NiSeO2 in P1
functional: r2SCAN+U
heat of formation: -0.72 eV/atom

Rb3Mg2PaSe6 in C2/m
functional: HSE06
calculated smallest direct gap: 2.88 eV
calculated energy gap including spin-orbit interaction: 2.68 eV
calculated smallest same-k valence-to-conduction gap with SOC: 2.70 eV

SrAu2F8 in I422, at 300 K
functional: r2SCAN
κL: 1.5 W m⁻¹ K⁻¹
κL (isotopically pure): 1.5 W m⁻¹ K⁻¹
lattice thermal conductivity of a polycrystal with 100 nm grains: 1.1 W m⁻¹ K⁻¹
lattice contribution to the thermal diffusivity: 0.69 mm²/s
volumetric specific heat at constant volume: 2.12 MJ/(m³ K)
heat-capacity-weighted anharmonic linewidth-to-frequency ratio in percent: 4.3

cubic TbHg (100)/cubic Ge (100)
functional: r2SCAN+rVV10
remark: this method failed a lab check: work of separation
work of interfacial separation: 2.81 J/m²